1. HgPbS2 in P-4m2: PBE0 cell volume 122.5 Å³, number of formula units Z 1
2. LaMoO4 in C2/c: r2SCAN conventional cell volume (24 atoms) 330.0 Å³, volume per atom 13.75 Å³